Simulation summary

Ca2TiRuO6 in Pmm2 / GGA-PBEsol (remark: doubtful; another spin order may be lower) / total magnetization per formula unit 0.65 μB
FeCo in Amm2 / r²SCAN / total magnetization per formula unit 4.58 μB
TiCeRbS$_4$ in P2$_1$/m / r2SCAN+rVV10 / total magnetization per formula unit 1.00 μB
Co$_3$Mo in Pm$\bar{3}$m / GGA-PBEsol / total magnetization per formula unit 0.49 μB
Ni$_3$ZrSi$_2$ in P6/mmm / BEEF-vdW / total magnetization per formula unit 1.08 μB
Fe$_2$RuCrP$_4$ in Pm / HSE (remark: another spin order may be lower) / total magnetization per formula unit 4.18 μB
Bi$_{15}$NaO$_8$F$_{32}$ in P1 / r2SCAN+rVV10 / total magnetization per formula unit 0.00 μB
LiFeCl6 in P-1 / r²SCAN / total magnetization per formula unit 0.00 μB
CuNi in P$\bar{6}$m2 / GGA-PBE (remark: doubtful) / total magnetization per formula unit 0.17 μB
CuRuBr6 in C2/m / HSE (remark: other calculations of this phase find no net moment) / total magnetization per formula unit 3.00 μB
Fe$_3$As in P6$_3$/mmc / LDA / total magnetization per formula unit 5.48 μB
GaCoCr$_4$S$_8$ in F$\bar{4}$3m / GGA-PBEsol (remark: doubtful; other calculations of this phase find no net moment) / total magnetization per formula unit 9.33 μB
InZn$_3$AsSe$_3$ in Pmm2 / HSE / total magnetization per formula unit 0.00 μB
Fe$_2$ScGe$_2$ in Pbcm / GGA-PBE / total magnetization per formula unit 0.00 μB
MnP$_2$O$_7$ in P2$_1$ / r2SCAN+U / total magnetization per formula unit 0.00 μB
SnCoTi in F$\bar{4}$3m / PBE+D3 / total magnetization per formula unit 0.77 μB
Hf$_2$CsN$_3$ in P$\bar{3}$m1 / r2SCAN+rVV10 / total magnetization per formula unit 0.00 μB
Zr$_2$Sb in I4/mmm / r²SCAN / total magnetization per formula unit 0.00 μB
Li$_2$B$_3$H$_{11}$ in P1 / GGA-PBE / total magnetization per formula unit 0.00 μB
Mn2Se3 in P-3m1 / r2SCAN+rVV10 / total magnetization per formula unit 8.0 μB
TiFeTe4 in P2/m / LDA / total magnetization per formula unit 0.00 μB
Mn$_4$CuFeO$_8$ in F$\bar{4}$3m / GGA-PBEsol (remark: another spin order may be lower) / total magnetization per formula unit 6.95 μB
SrRhSi3 in I4mm / r²SCAN / total magnetization per formula unit 0.00 μB
Pb$_2$Mn$_2$Ba in I4/mmm / HSE / total magnetization per formula unit 0.00 μB
Mn$_2$CoBr$_6$ in C2/m / r2SCAN+U+rVV10 / total magnetization per formula unit 0.00 μB
α-tantalum oxide phosphate / r²SCAN / total magnetization per formula unit 0.00 μB
MgMn2Cl6 in C2/m / PBEsol+SOC (remark: not the ground state) / total magnetization per formula unit 10.00 μB
NBrO3 in P212121 / rev-vdW-DF2 / total magnetization per formula unit 0.00 μB
TiSc$_{16}$Ca$_7$Se$_{32}$ in C2/m / HSEsol (remark: the magnetic order is undecided) / total magnetization per formula unit 2.00 μB
Pt$_2$PI in P$\bar{4}$m2 / rev-vdW-DF2 / total magnetization per formula unit 0.00 μB
Ga8AsBr8Cl7 in No. 5 / rev-vdW-DF2 / total magnetization per formula unit 0.00 μB
CoSr$_2$BaO$_5$ in I4/mcm / HSE / total magnetization per formula unit 0.00 μB